DFT results

Within r2SCAN meta-GGA, LiCoTiSe3 (space group P21/m) is found to have an average Li Bader charge of 0.90 e, an average Co Bader charge of 0.48 e, an average Ti Bader charge of 1.67 e and an average Se Bader charge of -1.02 e.

A defect pair of an O-on-N antisite defect and a vacancy on the Si sublattice in sinoite (Si2N2O) was studied in HSE06 hybrid DFT (remark: O_N–v_Si(-3) may not be converged; O_N–v_Si can rearrange into a lower defect; shallow levels aren't counted), where its lowest charge at which the defect is stable equals -3 e.

Within r2SCAN meta-GGA, Ti3Pt (space group Pm-3n) is found to have a N(E_F) including spin-orbit coupling of 0.72 per eV per atom and a cohesive energy including spin-orbit coupling of 5.47 eV per atom.

MgZrZn6 (space group Amm2) was studied in r2SCAN meta-GGA, where its unsigned quadrupole coupling constant (QCC) of Zr equals 11.2 MHz and its highest nuclear quadrupole resonance frequency of zirconium equals 3.18 MHz.

Within HSE06 with spin–orbit coupling, hole transport in RbAuO2 (space group Cmcm) is found to have a maximum power factor per unit relaxation time (PF/τ) at room temperature of 21 ×10¹⁰ W/(m K² s), a maximum power factor per unit relaxation time (PF/τ) at 600 K of 41 ×10¹⁰ W/(m K² s) and a maximum power factor per unit relaxation time (PF/τ) at 900 K of 53 ×10¹⁰ W/(m K² s).

SnO (space group Pbcm) was studied in r²SCAN+rVV10, where its m_e* along c equals 0.28 m0, its b-axis electron effective mass equals 0.44 m0 and its electron effective mass along a equals 0.47 m0.

Al substituting for Ge in GeSe2 (space group Fdd2) (Wyckoff site 8a, (x, y, z) = (0, 0, 0), atomic chemical potentials minimizing the defect formation energy) was studied in r²SCAN+rVV10 with HSE06 band edges (remark: further charges may be stable), where its defect formation energy ΔH_D,q (q = 0, E_F = E_V) equals 0.80 eV and its defect formation energy ΔH_D,q (q = -1, E_F = E_V) equals 1.56 eV.

MgZnSe2 (space group P3m1) was studied in r²SCAN+rVV10 and r²SCAN, where its Frohlich constant for electrons equals 0.532, its polaron binding energy for electrons equals 19 meV, its polaron-renormalized electron effective mass equals 0.18 m0, its Fröhlich polaron coupling constant for holes equals 1.28, its stabilisation energy of the hole polaron equals 46 meV and its effective mass of the hole polaron equals 1.5 m0.

Within r2SCAN meta-GGA, Ni6Zn5Si (space group Immm) (remark: metallic, and in good metals electrons carry most of the heat) is found to have a B/G ratio of 2.48, a longitudinal elastic wave velocity (v_l) of 5.62 km/s, a v_t of 2.88 km/s, a Debye velocity of 3.22 km/s, a Debye temperature of 426 K and a minimum lattice thermal conductivity κ_min of 1.2 W/mK.

C10H12CdN4O4 (space group P-1) was studied in r²SCAN+rVV10, where its 2p-projected electron count per N site in the occupied bands equals 3.4, its centroid of the occupied N 2p PDOS (E_VBM = 0) equals -5.16 eV, its 1s-projected electron count per H site in the occupied bands equals 0.6 and its centroid of the occupied H 1s PDOS (E_VBM = 0) equals -5.79 eV.

Within PET-OMat-S (machine-learned potential), Zr2RhHg (space group P4/mmm) (remark: doubtful: the cell is unstable against strain in DFT) is found to have a G_H of 23.24 GPa, a Hill Young's modulus E_H of 65.23 GPa, an elastic stiffness constant C11 of 127.7 GPa, an elastic stiffness constant C12 of 116.5 GPa, an elastic stiffness constant C13 of 95.19 GPa and an elastic stiffness constant C33 of 145.4 GPa.

W2RhIr (space group Pmm2) was studied in r2SCAN meta-GGA, where its ρλ figure of merit along the worst transport axis equals 8.61 ×10⁻¹⁶ Ω m².

alpha-K2Hg3Sn2S8 was studied in DFT (PBE), where its enthalpy of formation equals -0.54 eV per atom.

TaP2O7 (space group P21) was studied in r2SCAN meta-GGA, where its effective DOS N_v (T = 300 K) equals 2.4e+20 per cm³ and its valence-band separation E_v1 − E_v2 within the VBM spin channel equals 0.01 eV.

A (001)-oriented surface of NaHF2 (space group Pnnm) (NaHF2 termination above NaHF2, from the bulk band edges) was studied in HSE06 hybrid DFT, where its surface electron affinity χ equals 0.31 eV.

Mn15ReN16 (space group Im-3m) was studied in r2SCAN meta-GGA, where its magnetic moment per atom equals 0.06 μB per atom.

V5Si (space group Cmmm) was studied in DFT (PBEsol), where its lowest Γ-point phonon frequency excluding acoustic modes (imaginary reported as negative) equals 136.8 cm⁻¹.

Sr4NiRu3O12 (space group Im-3m) was studied in r²SCAN+U, where its Ru–O nearest-neighbor distance equals 1.91 Å, its Ni–O nearest-neighbor distance equals 2.02 Å and its Sr–O nearest-neighbor distance equals 2.78 Å.

Within r²SCAN+D4, KCuCl2 (space group I-42d) ((001) in-plane biaxial strain of +1.5%, no out-of-plane cell relaxation) is found to have a lowest Γ-point phonon frequency excluding acoustic modes (imaginary reported as negative) of 45.49 cm⁻¹, a one-third of the trace of the high-frequency dielectric tensor of 3.128 and a long-wavelength refractive index n_∞ averaged over polarisation directions of 1.769.

ZnO (space group Pm-3n) was studied in r2SCAN meta-GGA, where its unsigned quadrupole coupling constant (QCC) of O equals 0.581 MHz and its highest nuclear quadrupole resonance frequency of oxygen equals 0.174 MHz.

CaB2C2 (space group I4/mcm) was studied in r2SCAN meta-GGA, where its Raman shift Δν̃ of the most intense peak equals 898 cm⁻¹, its Raman peak area percent (strongest line) equals 78, its differential Raman cross section per unit volume of the strongest line equals 20000 ×10⁻⁹ per cm per sr, its spectrally integrated Raman efficiency (all bands) equals 26000 ×10⁻⁹ per cm per sr and its mean ε_∞ equals 12.24.

Within DFT (PBEsol), ZrSSe (space group Pnma) is found to have an enthalpy of formation of -1.44 eV per atom.

Fr2K(CO3)2 (space group C2/m) was studied in r2SCAN meta-GGA, where its total spin magnetic moment with spin-orbit coupling equals 1.00 μB per formula unit.

K2VBr4 (space group Cmmm) was studied in r²SCAN+U+rVV10, where its average K Bader charge equals 0.84 e, its average V Bader charge equals 1.36 e and its average Br Bader charge equals -0.76 e.

AsPS3 (space group Ima2) was studied in r²SCAN+rVV10, where its electron band mass equals 0.78 m0.

Sb substituting for Ru in Ru2Al3 (space group I4/mmm) (1 in 10) was studied in PET-OMAD-S (machine-learned potential), where its energy of substitution equals 2.87 eV.

SrSnBr4 (space group C2/m) was studied in r²SCAN+rVV10, where its energy above the convex hull equals 56 meV/atom, its energy of cohesion equals 3.46 eV per atom, its density equals 4.14 g/cm³ and its ΔH_f (incl. SOC) equals -1.564 eV per atom.

Within r²SCAN+rVV10, AgGaGeSe4 (space group I-4) (300 K) is found to have a median free path ℓ of the phonons that carry heat of 53 nm, a median group velocity v_g of the heat carriers of 1.6 km/s and a median lifetime of heat-carrying phonons of 28 ps.

C24H20BCs (space group I-42m) was studied in r²SCAN+rVV10, where its mean Bader atomic volume of cesium equals 34.5 Å³, its mean Bader atomic volume of boron equals 2.3 Å³, its mean Bader atomic volume of carbon equals 11.6 Å³ and its mean Bader atomic volume of hydrogen equals 7.0 Å³.

La2Pd3Al2 (space group Cmcm) was studied in r2SCAN meta-GGA, where its DOS(E_F) equals 0.52 per eV per atom.

The (10-10) surface of Ca5P3H (space group P63/mcm) (ending in P over Ca, from the bulk band edges) was studied in r2SCAN meta-GGA, where its surface electron affinity χ equals 3.11 eV.

SrHfO3 (space group Cmcm) ((001) in-plane biaxial strain of +2%, no out-of-plane cell relaxation) was studied in DFT (PBEsol), where its strain-induced change in total energy equals 12.43 meV/atom and its average in-plane stress (tensile positive) equals 7.100 GPa.